Q: What does r2SCAN+rVV10 give for CsMn2PSe [I4mm]?
A: The volume is 25.2 Å³ per atom.

Task: estimate the DFT-r2SCAN result for LiZrRhIn [F-43m, no. 216].
Answer: volume 17.0 Å³ per atom